DFT results

PET-OMAD-S (machine-learned potential) run on Ir3Mo [No. 221] finished: volume of the conventional unit cell = 56.88 Å³, number of formula units Z = 1
GGA-PBEsol run on Zn3Al3Ga2 [R-3m] finished: cell volume (hexagonal axes, Z = 3) = 378.4 Å³
rev-vdW-DF2 run on 1T-CrTe2 [P-3m1] finished: unit cell volume (3 atoms) = 75.55 Å³, volume per atom = 25.18 Å³
HSE run on SnIn3Au8 [No. 160] finished: volume of the unit cell (hexagonal axes) = 737.8 Å³, number of formula units Z = 3
GFN1-xTB (tight binding) run on InGa3O6 [Cm] finished: unit cell volume = 250.9 Å³, number of formula units Z = 2
GGA-PBEsol run on MgRhCo2C [P4/mmm] finished: unit-cell volume = 56.26 Å³, number of atoms in the cell = 5, volume per atom = 11.25 Å³
GGA-PBEsol run on TiV2WN4 [P3m1] finished: unit-cell volume = 72.62 Å³, number of atoms in the cell = 8, volume per atom = 9.077 Å³
r²SCAN run on NbCsN2 [No. 122] finished: volume of the conventional unit cell = 339.5 Å³, number of atoms in the cell = 16
GGA-PBEsol run on GaAl2P3 [P3m1] finished: cell volume = 122.1 Å³, number of formula units Z = 1, volume per atom = 20.36 Å³
r²SCAN+rVV10 run on SnTe2 [No. 164] finished: volume of the unit cell = 92.31 Å³, number of formula units Z = 1
GGA-PBEsol run on Li2HgSiSSe3 [Cm] finished: unit-cell volume = 362.0 Å³, number of formula units Z = 2, volume per atom = 22.62 Å³
r²SCAN run on GaFeCo2 [No. 225] finished: volume of the conventional unit cell = 182.4 Å³, number of formula units Z = 4